DFT results

Rb2Cd2F4BrCl (space group I4mm) was studied in WC, where its unit cell volume equals 467.0 Å³ and its number of formula units Z equals 2.
TiRuCu (space group I4mm) was studied in DFT-r2SCAN, where its unit cell volume equals 82.53 Å³ and its number of formula units Z equals 2.
Within DFT-r2SCAN, Ag2SnAsS4 (space group P1) is found to have a cell volume V of 169.3 Å³, a number of atoms in the cell of 8 and a volume per atom of 21.16 Å³.
Within DFT-r2SCAN, Bi3BO6 (space group Pnma) is found to have a unit cell volume of 593.2 Å³, a number of atoms in the cell of 40 and a volume per atom of 14.83 Å³.